Simulation summary

Compound; Space group; Method; Result
monoclinic As₂Te₃; -; DFT (LDA); "unit-cell volume 536.6 Å³; number of atoms in the cell 20"
AuBiSe₄; P2/m, No. 10; SevenNet-l3i5 (machine-learned potential); "unit-cell volume 165.4 Å³; number of formula units Z 1"
Mg₄PbP₂As₂; P4/mmm, No. 123; MACE-MPA-0 (machine-learned potential); unit-cell volume (9 atoms) 220.7 Å³
PtAu₃; P-6m2, No. 187; optPBE-vdW; unit-cell volume (4 atoms) 70.47 Å³
Au2BiP2; C2/m; r2SCAN+rVV10; "unit-cell volume 439.4 Å³; number of formula units Z 4"
As₂O₂Te; I4/mmm, No. 139; DFT (r2SCAN); "unit-cell volume 158.7 Å³; number of atoms in the cell 10"
Cu₅InSe₄; P1, No. 1; r2SCAN+rVV10; unit-cell volume (20 atoms) 387.2 Å³
Au₂GeTe₃; Imm2, No. 44; PET-OMat-S (machine-learned potential); "unit-cell volume 376.3 Å³; number of atoms in the cell 12; volume per atom 31.36 Å³"
YPd₄Au₂; I4/mmm, No. 139; DFT (r2SCAN); "unit-cell volume (14 atoms) 247.1 Å³; volume per atom 17.65 Å³"
Mg2Ga5; I4/mmm; DFT (r2SCAN); unit-cell volume (Z = 4) 518.8 Å³
Sc₄SbS₂; Cmcm, No. 63; hybrid DFT (HSE06); "unit-cell volume 565.9 Å³; number of atoms in the cell 28"
Si₂GeO₆; C2, No. 5; rigid-ion Morse (force field); "unit-cell volume 247.3 Å³; number of atoms in the cell 18"
cubic BaZrO3; Pm-3m; DFT-PBE; unit-cell volume (Z = 1) 75.75 Å³
SrAg₂Te₂; I4/mmm, No. 139; DFT-PBEsol; "unit-cell volume 264.9 Å³; number of formula units Z 2; volume per atom 26.49 Å³"
Cd₃HgS₃Se; Cm, No. 8; DFT (r2SCAN); unit-cell volume (16 atoms) 422.3 Å³
Ir₂In₃; P-3m1, No. 164; r2SCAN+SOC; unit-cell volume (Z = 1) 97.25 Å³
NbW₂Mo₂; Fmmm, No. 69; PET-MAD-S 1.6 (machine-learned potential); "unit-cell volume 326.0 Å³; number of atoms in the cell 20"
PbSbF9; C2/c; optB86b-vdW; "unit-cell volume (44 atoms) 635.8 Å³; volume per atom 14.45 Å³"
GaScAlN3; I4mm; PET-OMat-S (machine-learned potential); "unit-cell volume (Z = 2) 120.6 Å³; volume per atom 10.05 Å³"
W₂IrAg; Pmmm, No. 47; DFT-PBEsol; "unit-cell volume 60.80 Å³; number of atoms in the cell 4"
Na₂LiWO₃H₃; R3, No. 146; hybrid DFT (HSE06); unit-cell volume (hexagonal axes, 30 atoms) 373.8 Å³
Ta₃W₂Cr; Cmmm, No. 65; DFT (r2SCAN); "unit-cell volume 391.0 Å³; number of atoms in the cell 24"
Ba₃TiSe₅; I4/mcm, No. 140; DFT (r2SCAN); "unit-cell volume 1121 Å³; number of formula units Z 4"
KPtCuC₄; Cmme, No. 67; r2SCAN+rVV10; "unit-cell volume (Z = 4) 468.4 Å³; volume per atom 16.73 Å³"